* AlInPd4Y2 in P-3m1: r2SCAN meta-GGA wavelength of the reflectance dip 500 nm, minimum reflectance of the dip 34 %
* PtO(PO4) in C2/c: r2SCAN meta-GGA wavelength of the reflectance dip 690 nm, minimum reflectance of the dip 11 %
* Ba2AgAu3Sb4 in P-4m2: r2SCAN+rVV10 wavelength of the reflectance dip 740 nm, minimum reflectance of the dip 41 %
* Ga4Zn3NiLa2 in P-4m2: r2SCAN meta-GGA wavelength of the reflectance dip 390 nm, minimum reflectance of the dip 48 %
* MgZr2TiN in P4/mmm: r2SCAN meta-GGA wavelength of the reflectance dip 570 nm, minimum reflectance of the dip 48 %
* Pd3RhZr4 in Pm: r2SCAN meta-GGA wavelength of the reflectance dip 450 nm, minimum reflectance of the dip 43 %
* AgPoF6 in Fm-3m: r2SCAN meta-GGA wavelength of the reflectance dip 460 nm, minimum reflectance of the dip 0.0 %